DFT results

r²SCAN run on Rb2TiCl5 in P4/mmm (remark: another spin order may be lower) finished: net magnetic moment = 1.00 μB per formula unit